First-principles data

Fm-3m TaN(100) on C2/m Sc2Si2O7(010) by r²SCAN+rVV10 -> shortest distance across 2.11 Å, interface dipole 0.48 eV
Fm-3m HfC(100) on Pmc21 ScAlN2(010) [wurtzite (10-10)] by r²SCAN+rVV10 -> shortest distance across 2.34 Å, interface dipole 1.46 eV